First-principles data

- MgFeP2O7 in P-1: PBEsol, on the structure from r2SCAN+U ε∞ (PBEsol) 3.43